Simulation summary

formula, symmetry, functional, result
Ba2SrTe3, P-3m1, HSE06, cell volume V (6 atoms) 249.4 Å³
MgAg₂SiS₄, "P1, triclinic", PBEsol, volume of the conventional unit cell 337.4 Å³; number of atoms in the cell 16; volume per atom 21.09 Å³
CsGeSbCl₆, "P312, trigonal", LDA, unit cell volume (Z = 1) 296.3 Å³; volume per atom 32.92 Å³
NaAlS2, R-3m, r²SCAN, "conventional cell volume (hexagonal axes, Z = 3) 213.5 Å³"
K₂O, "Fd3̄m, cubic", r²SCAN, cell volume V (48 atoms) 1493 Å³
TiTa₅Be₂B, "Fmm2, orthorhombic", r²SCAN, unit-cell volume (Z = 8) 1020 Å³; volume per atom 14.17 Å³
GdTh₂O₅F, "P3̄m1, trigonal", r²SCAN, cell volume V 259.4 Å³; number of atoms in the cell 18
LaIr2, Fd-3m, LDA, unit-cell volume (Z = 8) 437.8 Å³
LuSc₅N₆, "P3̄m1, trigonal", LDA, volume of the conventional unit cell 134.4 Å³; number of formula units Z 1
SrLiTeF, P4/nmm, HSE06, unit cell volume (8 atoms) 177.1 Å³
MgSn5, P-6m2, mBEEF, unit cell volume (Z = 1) 152.7 Å³; volume per atom 25.45 Å³
Fe₄Co₈SiGe₃, "Pm3̄m, cubic", PET-OMat-S (machine-learned potential), volume of the unit cell 185.8 Å³; number of formula units Z 1
zvyagintsevite (Pd₃Pb), -, r²SCAN, volume of the conventional unit cell (Z = 1) 67.81 Å³
Mn₂FeO₃, "P3̄m1, trigonal", SevenNet-0 (machine-learned potential), conventional cell volume 67.11 Å³; number of formula units Z 1
Sn₃Sb₂Te₃, "Pm3̄m, cubic", r²SCAN, cell volume V (8 atoms) 248.2 Å³; volume per atom 31.03 Å³
Cs₂TlVSe₄, "I4̄2m, tetragonal", r²SCAN, volume of the conventional unit cell (16 atoms) 576.4 Å³; volume per atom 36.02 Å³